DFT results

LiTl3U3S8 (space group No. 166) by r2SCAN+rVV10 -> formation energy relative to the convex hull 50 meV atom⁻¹, cohesive energy E_c 4.76 eV atom⁻¹, crystal density 6.52 g/cm3, formation energy E_f calculated with spin–orbit coupling (SOC) -1.308 eV atom⁻¹
Cs2CmF6 (space group P-3m1) by r²SCAN -> formation energy relative to the convex hull 3 meV atom⁻¹, cohesive energy E_c 4.48 eV atom⁻¹, crystal density 5.62 g/cm3, total magnetization 6 μB per formula unit, formation energy E_f calculated with spin–orbit coupling (SOC) -3.356 eV atom⁻¹
SrCa2SnH2 (space group No. 63) by r²SCAN -> formation energy relative to the convex hull 18 meV atom⁻¹, cohesive energy E_c 3.04 eV atom⁻¹, crystal density 3.40 g/cm3, formation energy E_f calculated with spin–orbit coupling (SOC) -0.724 eV atom⁻¹
CeCdV2O8 (space group I-4m2) by r²SCAN -> formation energy relative to the convex hull 0.0 meV atom⁻¹, cohesive energy E_c 5.76 eV atom⁻¹, crystal density 4.95 g/cm3
Bi2CoPdO6 (space group No. 14) by r2SCAN+U -> formation energy relative to the convex hull 53 meV atom⁻¹, crystal density 9.15 g/cm3, formation energy E_f calculated with spin–orbit coupling (SOC) -1.029 eV atom⁻¹
KLiTiTe3 (space group No. 11) by r2SCAN+rVV10 -> formation energy relative to the convex hull 27 meV atom⁻¹, cohesive energy E_c 3.51 eV atom⁻¹, crystal density 4.57 g/cm3, formation energy E_f calculated with spin–orbit coupling (SOC) -1.014 eV atom⁻¹
RbK2PaF8 (space group No. 119) by r²SCAN -> formation energy relative to the convex hull 6 meV atom⁻¹, cohesive energy E_c 4.97 eV atom⁻¹, crystal density 4.21 g/cm3, formation energy E_f calculated with spin–orbit coupling (SOC) -3.662 eV atom⁻¹
CsRb2LaI6 (space group No. 146) by r2SCAN+rVV10 -> formation energy relative to the convex hull 78 meV atom⁻¹, cohesive energy E_c 3.25 eV atom⁻¹, crystal density 3.73 g/cm3, formation energy E_f calculated with spin–orbit coupling (SOC) -1.694 eV atom⁻¹